Computed values

Formula  Symmetry  Theory  Remark  Result
Ca4HfSi4O14·5H2O  P1  r²SCAN+rVV10  -  unit cell volume 378.9 Å³; number of formula units Z 1; volume per atom 9.970 Å³
Ca2ZnCoSi4O12  C2  DFT-PBEsol  -  unit cell volume (Z = 2) 440.4 Å³; volume per atom 11.01 Å³
Ga₃As₂Sb  I-4m2  DFT-r2SCAN  -  unit cell volume (12 atoms) 296.7 Å³
MnRh3  Pm-3m  DFT-r2SCAN  -  unit cell volume (Z = 1) 54.88 Å³; volume per atom 13.72 Å³
Zr  Cmcm  EAM (force field)  -  unit cell volume 92.74 Å³; number of atoms in the cell 4
CSi₇  R3  GFN1-xTB (tight binding)  doubtful: the cells may differ in a second way, such as a distortion that only some of them made, so their differences needn't come from the stated change  unit cell volume (hexagonal axes) 415.0 Å³; number of formula units Z 3
Ba2HgPSb  P21/m  DFT-HSE06  -  unit cell volume (10 atoms) 360.3 Å³
In₂TeS  Fmmm  PET-MAD-S 1.6 (machine-learned potential)  -  unit cell volume 958.4 Å³; number of formula units Z 8
TaNbN₂  Amm2  optB88-vdW  doubtful: the pseudopotential, basis or grid may have caused an error  unit cell volume 261.1 Å³; number of formula units Z 6
wulfenite (PbMoO₄)  -  revPBE  -  unit cell volume (24 atoms) 387.8 Å³; volume per atom 16.16 Å³
KTlBa₂Br₆  R3  DFT-HSE06  -  unit cell volume (hexagonal axes) 1310 Å³; number of formula units Z 3
Ge₂H₂Cl₄  P2₁/c  r²SCAN+D3(BJ)  -  unit cell volume (16 atoms) 375.3 Å³
LuCu2GeP  I4mm  DFT-r2SCAN  -  unit cell volume 154.8 Å³; number of atoms in the cell 10
Mn₂SnF₆  P-31m  DFT-HSE06  -  unit cell volume 137.7 Å³; number of atoms in the cell 9; volume per atom 15.30 Å³
ordered Cd₀.₂₅Zn₀.₇₅S  P-43m  DFT-PBE  -  unit cell volume (8 atoms) 172.8 Å³; volume per atom 21.60 Å³
Ni16CuGa7Al8  Cmm2  DFT-r2SCAN  -  unit cell volume 752.0 Å³; number of formula units Z 2
AuInSn  C2/m  HSEsol  -  unit cell volume 287.3 Å³; number of formula units Z 4; volume per atom 23.94 Å³
MgRh₂NiC  P4/mmm  vdW-DF-cx  -  unit cell volume (Z = 1) 61.96 Å³; volume per atom 12.39 Å³
Mn₄RhCo₃  I4/mmm  DFT-r2SCAN  -  unit cell volume 193.9 Å³; number of atoms in the cell 16
BOF  P21  r²SCAN+D4  -  unit cell volume 68.76 Å³; number of formula units Z 2
Ti₂SiMoC₄  P3m1  DFT-r2SCAN  -  unit cell volume 197.5 Å³; number of atoms in the cell 16
NiCoF6  R-3  r²SCAN+U  -  unit cell volume (hexagonal axes) 262.8 Å³; number of atoms in the cell 24; volume per atom 10.95 Å³
BaZnOS  Pca2₁  SevenNet-l3i5 (machine-learned potential)  -  unit cell volume (Z = 4) 352.9 Å³
Y₃Rh₂NiIn₃  P-62m  DFT-r2SCAN  -  unit cell volume (Z = 1) 185.6 Å³; volume per atom 20.62 Å³
CdB₇N₇  P-6  r²SCAN+D4  -  unit cell volume (15 atoms) 252.0 Å³
Pr2ZnBi4  P-4m2  DFT-r2SCAN  -  unit cell volume (Z = 1) 211.8 Å³
InGa₃Al₄Sb₈  R3m  MACE-MPA-0 (machine-learned potential)  -  unit cell volume (hexagonal axes) 1468 Å³; number of formula units Z 3; volume per atom 30.58 Å³
C₅H₃Cl₂N  Fmm2  r²SCAN+D3(BJ)  -  unit cell volume (Z = 4) 595.7 Å³
TiIr₂O₇  P2/m  r²SCAN+rVV10  -  unit cell volume 891.2 Å³; number of formula units Z 8; volume per atom 11.14 Å³
VSbO4  I41/amd  r²SCAN+rVV10  -  unit cell volume (Z = 4) 321.4 Å³; volume per atom 13.39 Å³
Ti3AuC  Pm-3m  optB88-vdW  -  unit cell volume 72.80 Å³; number of atoms in the cell 5; volume per atom 14.56 Å³
Sn₂C₃Si₃  Cmm2  DFT (LDA)  -  unit cell volume (Z = 2) 242.4 Å³